DFT results

triclinic BaSrAgAuO4 (P-1)
functional: TPSSh
unit cell volume: 134.2 Å³
number of atoms in the cell: 8

MgIn2GeN4 (Pc)
functional: r2SCAN
volume of the unit cell: 216.5 Å³
number of formula units Z: 2
volume per atom: 13.53 Å³

CuAu-type NbIr
functional: r2SCAN
volume of the conventional unit cell (Z = 1): 31.68 Å³

C14 Laves phase NbFe2
functional: optB88-vdW
unit cell volume: 153.6 Å³
number of formula units Z: 4
volume per atom: 12.80 Å³

In2Bi2S2SeTe3 (Imm2)
functional: r2SCAN
unit cell volume: 584.2 Å³
number of formula units Z: 2

TiV5Mo2 (I4/mmm)
functional: PET-OMat-S (machine-learned potential)
unit cell volume: 229.6 Å³
number of atoms in the cell: 16

trigonal Al2GaB3N6 (P31m)
functional: r2SCAN
cell volume V: 100.2 Å³
number of atoms in the cell: 12

orthorhombic OsIr3 (Cmmm)
functional: PET-MAD-S 1.6 (machine-learned potential)
unit cell volume (8 atoms): 113.6 Å³